SrLa2Te4 (space group I-42d) by r2SCAN+rVV10 → field gradient Vzz (Sr) 2.24 ×10²¹ V/m², field gradient's asymmetry (Sr) 0.00, quadrupole coupling size (Sr) 16.5 MHz, highest NQR line (Sr) 2.75 MHz, field gradient Vzz (La) 5.11 ×10²¹ V/m², field gradient's asymmetry (La) 0.45
Ba6NpO8 (space group Fm-3m) by r2SCAN → cohesive energy 5.58 eV/atom, density 6.08 g/cm³
Cu₂HgGeTe₂Se₂ (space group #5) by HSE06 → theoretical least direct gap 0.44 eV, density 6.48 g/cm³, energy above competing phases 14 meV/atom
In3Ga2As3Sb2 (space group Imm2) by r2SCAN → volume 28.7 Å³/atom
Zr(HPO₃)₂ (space group #147) by HSE06 → theoretical layer band gap 6.73 eV
TaNbAgCo₃ (space group #160) by MACE-MPA-0 (machine-learned potential) (remark: without LO-TO splitting) → highest zone-center phonon frequency 328 cm-1
Rb₂TlNi₂F₇ (space group #139) by r2SCAN+U → energy above hull 17 meV/atom, density 5.67 g/cm³, formation energy with spin-orbit coupling -2.490 eV/atom
CaSc₇O₄ (space group #160) by r2SCAN → bulk modulus 99 GPa
Tl2O3 (space group R-3c) by the RPA on formation and cohesion (on r2SCAN's orbitals) → cohesive energy by the RPA 3.14 eV per atom, formation energy by the RPA -0.78 eV per atom; vs measured: Tl2O3 (Ia-3): cohesive energy 3.12 eV per atom (heats of formation), formation enthalpy -394.6 kJ/mol, or -0.818 eV/atom (298.15 K)
BaRh₅P₃ (space group #63) by r2SCAN → interband ε2 (0.5 eV) 59, interband ε2 (0.75 eV) 43, interband ε2 (1 eV) 31, interband ε2 (1.25 eV) 26, interband ε2 (1.5 eV) 23, interband ε2 (2 eV) 22
Te2SO7 (space group Pmn21) by HSE06 → electronic permittivity 3.67, refractive index 1.92, birefringence 0.025, reflectance below the gap 0.099, electronic polarisability 16.0 Å³ per formula unit
(001) BaHfTe₃ surface (space group #62), Te-terminated, with Ba beneath, from the bulk band edges by r2SCAN+rVV10 → surface electron affinity 4.02 eV
SrBr2 (space group Pnma), electrons by r2SCAN + spin-orbit coupling → highest power factor over relaxation time (300 K) 11 ×10¹⁰ W/(m K² s), highest power factor over relaxation time (900 K) 36 ×10¹⁰ W/(m K² s)
BaCaGe (space group #62) by r2SCAN → highest phonon frequency 193 cm-1, highest longitudinal phonon frequency at gamma 193 cm-1, mean phonon frequency 112 cm-1, Debye temperature of the mean phonon frequency 215 K, widest phonon gap 9 cm-1, zero point energy 20.8 meV/atom
C₅H₆CdCl₃N₃O₂ (space group #15) by r2SCAN+rVV10 → hole mass (along b) 5.6 m_e, hole mass (at 3° from the normal to the ab plane) 7.2 m_e, hole mass (at 3° from a) 14 m_e
tetragonal Ca₄Sb₂O(001) on top of hexagonal ZnO(101̄0) by r2SCAN+rVV10 → work of separation 1.18 J/m², shortest distance across 2.22 Å, interface dipole -0.444 eV